First-principles data

DFT-r2SCAN predicts that a Cu4 Si4 Tm3(017) slab (space group Immm, no. 71) has a r2SCAN-calculated energy of nondissociative adsorption of NH<sub>3</sub> of -1.15 eV.

DFT-r2SCAN gives a Cu1 P2 Th1(102) slab (space group P4/nmm, no. 129) a r2SCAN-calculated energy of nondissociative adsorption of NH<sub>3</sub> of -1.08 eV.